Computed values

Within r2SCAN+U and HSE06, MnTaWO6 (space group P42nm) is found to have a largest longitudinal piezoelectric stress constant of 0.16 C/m², a maximum d33 over all directions of 1.3 pC/N, a largest shear component of the piezoelectric strain tensor of 2.5 pC/N, a magnitude of the piezoelectric charge constant under hydrostatic pressure of 2.7 pC/N, a longitudinal g_max of 5.8 mV m/N and a max. coupling kt² of 0.0 %.